| Compound | Space group | Method | Remark | Result |
|---|---|---|---|---|
| NaFeSb2O6 | R3 | r²SCAN | not the ground state | volume of the unit cell (hexagonal axes, Z = 3) 412.6 Å³ |
| rhombohedral Al3Ga5As8 | R3m | PBEsol | - | volume of the unit cell (hexagonal axes) 1093 Å³; number of formula units Z 3; volume per atom 22.78 Å³ |
| orthorhombic ZrSrO3 | Pnma | PET-OMat-S (machine-learned potential) | - | volume of the unit cell (20 atoms) 283.1 Å³; volume per atom 14.15 Å³ |
| TiCrCSi | R3m | PBEsol | - | volume of the unit cell (hexagonal axes) 138.9 Å³; number of formula units Z 3 |
| triclinic Au4Ge2Bi3 | P-1 | r²SCAN | - | volume of the unit cell 206.1 Å³; number of atoms in the cell 9; volume per atom 22.90 Å³ |
| hexagonal Ga3AuSr2 | P-6m2 | r²SCAN | - | volume of the unit cell 154.9 Å³; number of atoms in the cell 6 |
| monoclinic NbHfGaO6 | P21/c | HSE06 | - | volume of the unit cell 393.1 Å³; number of formula units Z 4 |
| tetragonal AuKI2 | I4/mcm | r²SCAN+rVV10 | - | volume of the unit cell (16 atoms) 605.6 Å³ |
| MgPdInSb3 | P3m1 | r²SCAN+rVV10 | - | volume of the unit cell 321.5 Å³; number of formula units Z 2 |
| calcite CaCO3 | R-3c | MACE-MPA-0 (machine-learned potential) | - | volume of the unit cell (hexagonal axes, Z = 6) 378.5 Å³ |
| NaEuPO4 | P-3m1 | r²SCAN | - | volume of the unit cell 183.7 Å³; number of atoms in the cell 14 |
| tetragonal FeWTi2 | P4/mmm | r²SCAN | - | volume of the unit cell (Z = 1) 59.12 Å³; volume per atom 14.78 Å³ |
| tetragonal Ra2SeF2 | I4/mmm | HSE06 | - | volume of the unit cell 266.4 Å³; number of formula units Z 2 |
| orthorhombic InY3Se6 | Pnnm | r²SCAN | - | volume of the unit cell 978.4 Å³; number of formula units Z 4 |
| orthorhombic Zn2Cd3S4Te | Imm2 | HSE06 | - | volume of the unit cell 493.1 Å³; number of formula units Z 2 |
| tetragonal Cd2TaTi | P4/mmm | r²SCAN+rVV10 | - | volume of the unit cell 73.49 Å³; number of atoms in the cell 4 |
| tetragonal BaPoO3 | P4/mbm | HSE06 | - | volume of the unit cell (10 atoms) 168.6 Å³ |
| NaCl-type LaTe | - | B3LYP | - | volume of the unit cell (Z = 4) 283.5 Å³ |
| LuSF | P4/nmm | vdW-DF-cx | - | volume of the unit cell 90.47 Å³; number of formula units Z 2 |
| monoclinic Co4Ir4Si3Ge | Pm | r²SCAN | - | volume of the unit cell 149.2 Å³; number of formula units Z 1 |
| triclinic C14H8Hg2I4S6 | P-1 | PET-OMat-S+D3(BJ) (machine-learned potential) | - | volume of the unit cell (34 atoms) 603.2 Å³; volume per atom 17.74 Å³ |
| TlPd2Se3 | P-3m1 | r²SCAN | - | volume of the unit cell 283.6 Å³; number of formula units Z 2 |
| orthorhombic CoCa2 | Pnma | r²SCAN+rVV10 | - | volume of the unit cell (12 atoms) 359.9 Å³ |
| tetragonal AgDySb2 | P4/nmm | r²SCAN | - | volume of the unit cell 198.2 Å³; number of atoms in the cell 8; volume per atom 24.78 Å³ |